Simulation summary

We ran HSE06 on FrMn(SeO4)2 (C2/m) and found that its sizes of the largest moments within atomic spheres (Mn) is 3.39 μB.

We ran HSE06 on K3Ce3CdS8 (C2/m) and found that its sizes of the largest moments within atomic spheres (Ce) is 0.98 μB.

When Ag6BiF12 (P-1) is calculated with HSE06, the sizes of the largest moments within atomic spheres (Ag) is 0.59 μB and the sizes of the largest moments within atomic spheres (F) is 0.14 μB.

When KMgMoF6 (Imma) is calculated with HSE06, the sizes of the largest moments within atomic spheres (Mo) is 1.74 μB.

When Ra2Cu3O4Cl2 (I4/mmm) is calculated with HSE06, the sizes of the largest moments within atomic spheres (Cu) is 0.72 μB.

We ran HSE06 on Mg3VCl8 (R-3m) and found that its sizes of the largest moments within atomic spheres (V) is 2.50 μB.

When CaCoSi4O10 (Ccce) is calculated with HSE06, the sizes of the largest moments within atomic spheres (Co) is 2.58 μB.

When Ba12V4O19 (C2/m) is calculated with HSE06, the sizes of the largest moments within atomic spheres (V) is 0.89 μB.

We ran HSE06 on RbNaIrBr6 (P312) and found that its sizes of the largest moments within atomic spheres (Ir) is 0.63 μB.

When GaAl2SnSe6 (C2/c) is calculated with HSE06, the sizes of the largest moments within atomic spheres (Sn) is 0.17 μB and the sizes of the largest moments within atomic spheres (Se) is 0.13 μB.

When AgZnNiF6 (C2/c) is calculated with HSE06, the sizes of the largest moments within atomic spheres (Ni) is 1.73 μB and the sizes of the largest moments within atomic spheres (Ag) is 0.64 μB.

We ran HSE06 on BiCoVO5 (P-1) and found that its sizes of the largest moments within atomic spheres (Co) is 2.61 μB.

We ran HSE06 on Fe2AlO4 (P4122) and found that its sizes of the largest moments within atomic spheres (Fe) is 4.04 μB and its sizes of the largest moments within atomic spheres (O) is 0.15 μB.

When Cu2Ti3O8 (C2/m) is calculated with HSE06, the sizes of the largest moments within atomic spheres (Cu) is 0.76 μB.

We ran HSE06 on Cs3Ag2HP4O14 (P-1) and found that its sizes of the largest moments within atomic spheres (Ag) is 0.54 μB.

When TlSrMnBr5 (C2/c) is calculated with HSE06, the sizes of the largest moments within atomic spheres (Mn) is 4.44 μB.

We ran HSE06 on Na3Y2CrO6 (C2/m) and found that its sizes of the largest moments within atomic spheres (Cr) is 2.54 μB.

We ran HSE06 on vanadium(IV) oxyfluoride (Cc) and found that its sizes of the largest moments within atomic spheres (V) is 0.79 μB and its sizes of the largest moments within atomic spheres (O) is 0.13 μB.

When AlUTiO6 (P-31c) is calculated with HSE06, the sizes of the largest moments within atomic spheres (U) is 0.91 μB.

When Ra2CuHgO4 (P4/mmm) is calculated with HSE06, the sizes of the largest moments within atomic spheres (Cu) is 0.65 μB.

When Li2CoI4 (I-42m) is calculated with HSE06, the sizes of the largest moments within atomic spheres (Co) is 2.62 μB.

We ran HSE06 on HgTi2Br6 (C2/m) and found that its sizes of the largest moments within atomic spheres (Ti) is 0.87 μB.

We ran HSE06 on PbNiCo3O8 (C2/m) and found that its sizes of the largest moments within atomic spheres (Ni) is 1.65 μB and its sizes of the largest moments within atomic spheres (Co) is 0.97 μB.

We ran HSE06 on C8H8CuN2O6 (P21/c) and found that its sizes of the largest moments within atomic spheres (Cu) is 0.78 μB.

We ran HSE06 on Ni2RhSb (C2/m) and found that its sizes of the largest moments within atomic spheres (Ni) is 0.96 μB and its sizes of the largest moments within atomic spheres (Rh) is 0.17 μB.

We ran HSE06 on SrRhF6 (R-3) and found that its sizes of the largest moments within atomic spheres (Rh) is 0.62 μB.

When MnGaICl4 (C2/m) is calculated with HSE06, the sizes of the largest moments within atomic spheres (Mn) is 4.43 μB.

We ran HSE06 on VO2 (C2/c) and found that its sizes of the largest moments within atomic spheres (V) is 0.78 μB.

We ran HSE06 on Rb3MnCl7 (P4/mbm) and found that its sizes of the largest moments within atomic spheres (Mn) is 3.15 μB.

When BeMnPaO5 (C2/c) is calculated with HSE06, the sizes of the largest moments within atomic spheres (Mn) is 3.30 μB.

When NiAu2F8 (C2) is calculated with HSE06, the sizes of the largest moments within atomic spheres (Ni) is 1.76 μB.

We ran HSE06 on BaAlRuO6 (P312) and found that its sizes of the largest moments within atomic spheres (Ru) is 0.56 μB.